First-principles data

Sc3Ru3BP2 in P-62m, no. 189 by DFT (PBEsol) → unit cell volume 123.6 Å³, number of formula units Z 1, volume per atom 13.74 Å³
SnPbSi3Ge5 in P1, no. 1 by PET-OMat-S (machine-learned potential) → unit cell volume (Z = 1) 252.0 Å³
enargite-type Cu3PS4 by SCAN → unit cell volume (Z = 2) 272.2 Å³
alpha-AuSe in C2/m by r2SCAN+rVV10 → unit cell volume (16 atoms) 375.8 Å³
NaUF6 in Fm-3m, no. 225 by r2SCAN+U → unit cell volume (32 atoms) 661.8 Å³
C7H5CaNO5 in P21/c, no. 14 by r2SCAN+rVV10 → unit cell volume 835.2 Å³, number of formula units Z 4, volume per atom 10.99 Å³
Rh2Pt2Ni3Al7 in P4/mmm, no. 123 by MS-PBEl → unit cell volume 181.7 Å³, number of atoms in the cell 14
AgZnPS4 in I-4, no. 82 by r2SCAN meta-GGA → unit cell volume 311.5 Å³, number of formula units Z 2